* rhombohedral RbPt2S3 (R-3m), H interstitial (H(i)), in the growth regime where the defect forms most readily: r2SCAN with HSE06 band edges E_form (EF at midgap) 1.39 eV